Calculated properties

Y2ScN3 (P-3m1) by r2SCANh => unit cell volume (Z = 1) 81.06 Å³